DFT results

Task: estimate the r2SCAN+rVV10 result for Zr(HPO3)2 (P-3m1).
Answer: mean Bader charge on zirconium atoms 2.84 e, mean Bader charge on hydrogen atoms -0.57 e, mean Bader charge on phosphorus atoms 3.70 e and mean Bader charge on oxygen atoms -1.52 e

Q: What does r2SCAN+U give for PaPuO4 (I41/amd)?
A: The width of the fully spin-polarized energy window below the VBM is 2.82 eV and the opposite-spin CBM relative to the overall CBM is 0.08 eV.

Task: estimate the r²SCAN result for tetragonal CrZr4 (I4/m).
Answer: bulk resistivity times mean free path along the axis where the product is largest 21.3 ×10⁻¹⁶ Ω m²

Task: estimate the DD-RSH-CAM result for a Si interstitial in clinoenstatite (magnesium metasilicate) (P21/c) (remark: further charges may be stable).
Answer: ε(4+/2+) − Ev 4.80 eV, Ec − ε(4+/2+) 4.51 eV, ε(2+/0) − Ev 6.44 eV and Ec − ε(2+/0) 2.88 eV

Task: estimate the r2SCAN+rVV10 result for a film of Au(111) [Fm-3m] on Sm2O2Te(103) [I4/mmm].
Answer: shortest nearest-neighbour distance across the interface 2.37 Å and interface dipole barrier 1.43 eV

Task: estimate the r2SCAN shifted to the HSE06 gap result for beta-Ba3Ge4 (P42/mnm).
Answer: refractive index n (λ → ∞) 4.12, high-frequency dielectric constant 17.0, index of refraction n for 589 nm light 3.48, birefringence in the long-wavelength limit 0.003, birefringence at a wavelength of 589 nm 0.617 and direct absorption onset at α = 1 μm⁻¹ 0.54 eV

Task: estimate the HSE06 result for a Cr-on-Al substitution in fluorite-type platinum dialuminide (1 in 16).
Answer: average DOS within approximately ±0.4 eV of the Fermi level 0.332 states/eV per atom, spin polarization P close to the Fermi level 2.01 %, net spin magnetic moment per cell 3.747 μB and largest local spin magnetic moment μ_spin 3.756 μB

Q: What does r²SCAN give for Hf3Si2 (P4/mbm) (-2% biaxial strain in the (110) plane)?
A: The minimum optical phonon frequency ω_min at the Γ point (imaginary modes negative) is 102.4 cm⁻¹.